compound, space group, system, functional, remark, result
orthorhombic lanthanum tungsten boride (LaW₂B₆), Immm, -, r2SCAN, -, formation enthalpy -0.47 eV atom⁻¹
orthorhombic CuP₂Se, Pbca, Br-on-Se substitution (Br_{Se}), r2SCAN+rVV10 with HSE06 band edges, further charges may be stable, unpaired-spin count for q = 0 1; unpaired-spin count for q = -1 0.00
monoclinic strontium tungsten oxide (Sr₃WO₆), P2₁/c, -, r2SCAN, -, mean atomic volume 14.8 Å3/atom
BeTe, F-43m, "+2.4% biaxial strain in the (110) plane, other dimensions held", vdW-DF3-opt1, -, energy relative to the unstrained structure 10.81 meV atom⁻¹; avg. in-plane stress (+ = tension) 3.272 GPa
triclinic C₂H₁₄Mn₂N₂O₁₀P₂, P1, -, r2SCAN+U+rVV10 and HSE06, signs depend on the cell's orientation, e21 coefficient 0.13 C m⁻²; e22 coefficient -0.09 C m⁻²; e23 coefficient 0.05 C m⁻²; e24 coefficient 0.01 C m⁻²; e25 coefficient 0.00 C m⁻²; e26 coefficient -0.12 C m⁻²
hexagonal tungsten molybdenum selenide (WMoSe₄), P6̄m2, Se-on-W antisite (Se_{W}), r2SCAN+rVV10 with HSE06 band edges, further charges may be stable, zero-phonon energy for hole capture at a centre of charge -1 0.88 eV; Franck–Condon shift for hole capture at charge -1 0.03 eV; emission maximum assuming radiative hole capture by a center of charge -1 0.85 eV; photoluminescence linewidth at 300 K for recombination of a valence-band hole with the defect in charge state -1 0.09 eV
tetragonal Sc₅As₄S, I4/m, -, r2SCAN, -, stiffness matrix element C11 199 GPa; stiffness matrix element C12 47.9 GPa; stiffness matrix element C13 35.1 GPa; stiffness matrix element C33 215 GPa; stiffness matrix element C44 52.9 GPa; stiffness matrix element C66 65.4 GPa
Rb2Os3O5Cl7, C2/c, -, r2SCAN, -, nearest-neighbour bond length d(Os–O) 1.84 Å; nearest-neighbour bond length d(Os–Cl) 2.37 Å; nearest-neighbour bond length d(Rb–Cl) 3.15 Å